First-principles data

According to r2SCAN, MgMnC2O6 [R-3] has a cell volume V (hexagonal axes) of 292.2 Å³, a number of atoms in the cell of 30 and a volume per atom of 9.740 Å³.
At the r2SCAN+D4 level, GeS [#164] shows a cell volume V (Z = 2) of 104.1 Å³.
According to PET-MAD-S 1.6 (machine-learned potential), Pb6S5Te [P2/m] has a cell volume V (Z = 1) of 337.2 Å³ and a volume per atom of 28.10 Å³.
At the PET-OMAD-S (machine-learned potential) level, A15 Nb<sub>3</sub>Ir shows a cell volume V (Z = 2) of 133.8 Å³ and a volume per atom of 16.72 Å³.
According to r2SCAN, Mg<sub>2</sub>AlB<sub>6</sub> [#191] has a cell volume V (9 atoms) of 81.45 Å³ and a volume per atom of 9.050 Å³.
According to r2SCAN, ordered MnCr<sub>2</sub>Te<sub>3.5</sub>S<sub>0.5</sub> [#160] has a cell volume V (hexagonal axes) of 1095 Å³ and a number of atoms in the cell of 42.
According to r2SCAN, YOsAl [Imma] has a cell volume V (Z = 4) of 220.0 Å³.
At the PBEsol level, HfTaTi<sub>2</sub>N<sub>4</sub> [#25] shows a cell volume V (8 atoms) of 81.11 Å³.
At the r2SCAN+rVV10 level, ErCl3 [C2/m] shows a cell volume V of 2036 Å³ and a number of formula units Z of 16.
According to PBEsol, LiRhCuBi [#216] has a cell volume V of 252.8 Å³ and a number of atoms in the cell of 16.
At the r2SCAN level, ScPdAs [#186] shows a cell volume V of 106.4 Å³ and a number of atoms in the cell of 6.
At the HSE06 level, Hf<sub>3</sub>ZrTi<sub>2</sub>Au<sub>3</sub>Cu<sub>3</sub> [#35] shows a cell volume V (Z = 2) of 418.0 Å³.
At the PBEsol level, SbAlNAs [P3m1] shows a cell volume V of 80.55 Å³ and a number of atoms in the cell of 4.
At the PBEsol level, Mg4PbSiO8 [P3m1] shows a cell volume V of 161.9 Å³, a number of formula units Z of 1 and a volume per atom of 11.57 Å³.
At the PBE level, CaZn<sub>2</sub>AsP [#156] shows a cell volume V (Z = 1) of 101.9 Å³.
At the rVV10 level, C<sub>10</sub>H<sub>24</sub>P<sub>2</sub>O<sub>4</sub> [#12] shows a cell volume V of 743.4 Å³ and a number of formula units Z of 2.
At the r2SCAN+D3(BJ) level, 1T-SnSe<sub>2</sub> [#164] shows a cell volume V of 78.89 Å³ and a number of formula units Z of 1.
According to r2SCAN, CaAuPb [#216] has a cell volume V of 330.0 Å³ and a number of atoms in the cell of 12.
According to PBE+D3(BJ), CsPbICl<sub>2</sub> [#123] has a cell volume V (5 atoms) of 203.5 Å³.
At the r2SCAN level, NaLuCr<sub>2</sub>O<sub>8</sub> [#119] shows a cell volume V (Z = 2) of 305.8 Å³ and a volume per atom of 12.74 Å³.
At the r2SCAN+U level, Rb<sub>3</sub>Mn<sub>2</sub>AuF<sub>12</sub> [#25] shows a cell volume V of 310.1 Å³ and a number of formula units Z of 1.
At the PBEsol level, ordered Sc<sub>0.5</sub>Al<sub>0.5</sub>N [#123] shows a cell volume V of 39.68 Å³ and a number of atoms in the cell of 4.
At the PBEsol level, CaO [#194] shows a cell volume V of 64.29 Å³, a number of atoms in the cell of 4 and a volume per atom of 16.07 Å³.
According to PBEsol, Ni<sub>2</sub>AgCu<sub>4</sub> [#44] has a cell volume V (14 atoms) of 165.3 Å³.
According to PBE, La4TeS3O4 [Cm] has a cell volume V of 497.2 Å³ and a number of atoms in the cell of 24.
According to r2SCAN0, Cr<sub>3</sub>MnO<sub>8</sub> [#8] has a cell volume V of 255.0 Å³ and a number of formula units Z of 2.
At the r2SCAN+rVV10 level, cotunnite (PbCl<sub>2</sub>) [#62] shows a cell volume V of 313.8 Å³ and a number of atoms in the cell of 12.
According to r2SCAN, CsNaZrSe<sub>3</sub> [#63] has a cell volume V of 714.5 Å³ and a number of atoms in the cell of 24.
At the HSE12s level, VCuPd2 [I-4m2] (remark: doubtful) shows a cell volume V (Z = 2) of 115.5 Å³ and a volume per atom of 14.43 Å³.
At the HSEsol level, GaAlBP<sub>3</sub> [#44] shows a cell volume V (Z = 2) of 203.7 Å³.
According to MACE-MPA-0 (machine-learned potential), RbZrFeAs<sub>2</sub> [#119] (remark: doubtful: it relaxed to a cell whose proportions differ from the given one's by over 8%) has a cell volume V of 263.8 Å³ and a number of atoms in the cell of 10.
At the BEEF-vdW level, LuZnGa<sub>5</sub> [#123] shows a cell volume V of 137.1 Å³, a number of atoms in the cell of 7 and a volume per atom of 19.58 Å³.